Calculated properties

We ran r²SCAN on Y2Ni3B6 (Cmmm) and found that its negative of the reaction energy with solid Cu is 0.00 eV per Cu atom and its relative mass increase Δm/m0 for the first Cu uptake step is 0.0 %.